Calculated properties

When LiPdGaO4 in Imma, #74 is calculated with DFT (r2SCAN), the ratio of bulk to shear moduli (K/G) is 1.90, the vl is 6.38 km s⁻¹, the shear wave velocity is 3.55 km s⁻¹, the average elastic wave velocity vm is 3.95 km s⁻¹, the Debye characteristic temperature is 537 K and the theoretical minimum κL is 1.6 W/(m·K).
When RbK2PtO4 in I-4m2 is calculated with r2SCAN + spin-orbit coupling, the MAE density is 18.9 MJ/m³.
When NiCu4Ga in C2/m is calculated with DFT (r2SCAN), the ρλ along the worst axis is 11.1 ×10⁻¹⁶ Ω m².
When the (011) surface of ZrSnF6 in P2/c, #13 (terminated by F (out of ZrF), with F, F, Zr (out of ZrF) and SnF beneath, from the bulk band edges) is calculated with hybrid DFT (HSE06), the surface EA is 3.40 eV.
When Li on Mg's site in MgHgCd2Se4 in I-42m is calculated with hybrid DFT (HSE06), the (−/+) level relative to the valence band maximum is 0.50 eV and the (−/+) level's depth below the conduction band minimum is 1.10 eV.
When Co4NiIr3 in C2/m, #12 is calculated with DFT (r2SCAN), the DOS at the Fermi level (SOC included) is 0.95 per eV per atom and the cohesive energy Ec including the spin-orbit interaction is 5.23 eV/atom.
We ran r2SCAN + spin-orbit coupling on holes in La2MgPtO6 in R-3, #148 and found that its maximum PF/τ at 300 K is 13 ×10¹⁰ W/(m K² s), its maximum PF/τ at 600 K is 16 ×10¹⁰ W/(m K² s) and its maximum PF/τ at 900 K is 14 ×10¹⁰ W/(m K² s).
We ran r2SCAN+rVV10 on TlLaW2O8 in C2/c, #15 and found that its volume per atom is 14.2 Å^3/atom.
We ran r2SCAN+rVV10 on (NO)(SO3Cl) in P21/c, #14 and found that its formation energy is -0.73 eV/atom.
When Mn2Fe3Co2Ni3 in P4/mmm, #123 is calculated with PET-OMat-S (machine-learned potential), the formation energy is -0.01 eV/atom.
We ran hybrid DFT (HSE06) on CsK2AlO3 in C2/m and found that its theoretical direct band gap is 4.51 eV and its theoretical electronic band gap Eg with SOC included is 4.51 eV.
When cubic double perovskite Ba2ZnWO6 is calculated with DFT (r2SCAN), the shear modulus is 62 GPa and the Young's modulus E is 162 GPa.
When MoCu2Ni in P4/mmm, #123 is calculated with MACE-MPA-0 (machine-learned potential) (remark: doubtful: it relaxed to a cell whose proportions differ from the given one's by over 8%), the single-crystal elastic constant C44 is 67.08 GPa and the VRH Poisson's ratio is 0.388.
We ran DFT (r2SCAN) on EuAlF5 in Immm, #71 and found that its magnitude of CQ(Al) is 8.43 MHz and its highest Al NQR frequency is 2.26 MHz.
When a N_C-C_Si pair in 4H-SiC in P63mc, #186 is calculated with DFT (r2SCAN), the lowest energy found at a separation of 3.61 Å relative to the nearest-neighbor pair (charge state +1) is 0.12 eV.
We ran DFT (r2SCAN) on K2LaNb5O15 in P4/mbm and found that its volume per atom is 13.6 Å^3/atom.